Computed values

| Compound | Symmetry | System | Method | Remark | B_0 [GPa] | observed |
|---|---|---|---|---|---|---|
| nickel gallium arsenide (Ni6GaAs) | P4/mmm | - | r²SCAN | - | 208 | - |
| scandium hafnium tantalum germanide (ScHf4TaGe4) | P4/m | - | r²SCAN | - | 143 | - |
| 1T-TiS2 | - | - | GFN1-xTB (tight binding) | doubtful: it relaxed to a cell whose proportions differ from the given one's by over 8% | 47 | bulk modulus = 45.9 GPa |
| FeRh2Ga3 | P4/mmm | on the lattice of FeRh2Al3 | r²SCAN | - | 233 | - |
| Y-Ni-Ga-Al compound YNi4GaAl2 | R-3m | - | GGA-PBEsol | - | 128 | - |
| sodium barium technetium hydride (NaBa2TcH6) | Fm-3m | - | r²SCAN | - | 53 | - |
| Nb-Mo-Al compound Nb3Mo3Al2 | Pmm2 | - | GGA-PBEsol | - | 204 | - |
| barium yttrium cobalt oxide (Ba6Y2Co4O15) | P2/c | - | r²SCAN+U | - | 92 | - |
| calcium cadmium copper oxide (CaCdCu4O6) | Pmm2 | - | HSE | - | 81 | - |
| Mn4NiRhAlGe | Pmm2 | - | r²SCAN | - | 116 | - |
| K2GeTe4 | P21/c | - | r²SCAN+rVV10 | - | 15 | - |
| tungsten arsenide (W4As) | P4/nmm | - | r²SCAN | - | 105 | - |
| Sn7S3Se4 | R3m | - | GGA-PBEsol | - | 58 | - |
| Be2SiO4 | R-3 | - | r²SCAN | - | 191 | bulk modulus = 212.8 GPa (phenacite, single crystal, 298 K, adiabatic) |
| magnesium nickel oxide (Mg3NiO4) | R-3m | - | r²SCAN+U | - | 178 | - |
| TiWS3Se | P3m1 | - | GFN1-xTB (tight binding) | doubtful: it relaxed to a cell whose proportions differ from the given one's by over 8% | 59 | - |
| barium indium germanide (BaIn2Ge2) | P-3m1 | - | r²SCAN | - | 46 | - |
| HfTiIr2Cu2Ga2 | P-4m2 | - | r²SCAN | - | 190 | - |
| Mg2InSbO6 | R3 | - | MACE-MPA-0 (machine-learned potential) | - | 156 | - |
| barium bismuth oxide (Ba4Bi2O) | I4mm | - | r²SCAN | - | 32 | - |
| europium erbium sulfide (EuEr2S4) | Pnma | - | r²SCAN | - | 66 | - |
| MoWCo3Pt4 | Cm | - | GGA-PBEsol | - | 283 | - |
| Y4IrSeS2 | P2/m | - | r²SCAN | - | 78 | - |
| Cs-Na-Bi compound CsNa2Bi | Fm-3m | - | GGA-PBEsol | - | 17 | - |
| magnesium aluminum titanium oxide (Mg2Al2Ti5O15) | C2/m | - | r²SCAN | - | 182 | - |
| Dy-Ti-Ir compound DyTi2Ir2 | I4/mmm | - | r²SCAN | - | 157 | - |
| rubidium beryllium fluoride (RbBe2F5) | C2 | - | GGA-PBEsol | - | 18 | - |
| Mg-Ag-Zn-Ga compound MgAg3ZnGa | P21/m | - | PET-OMat-S (machine-learned potential) | - | 71 | - |
| antiperovskite Ca3PbO | Pm-3m | - | r²SCAN | - | 58 | - |
| strontium niobium oxide (Sr5Nb5O17) | Pnnm | - | r²SCAN | - | 118 | - |
| Ti-Ta-W compound TiTaW4 | Cmmm | - | EAM (force field) | - | 241 | - |
| Ho4NiB14 | P4/mnc | - | r²SCAN | - | 193 | - |